| formula | space group | theory | conventional cell volume (52 atoms) [Å³] | volume per atom [Å³] |
|---|---|---|---|---|
| NaBaAl4O6N | F-43m | r²SCAN | 639.6 | 12.30 |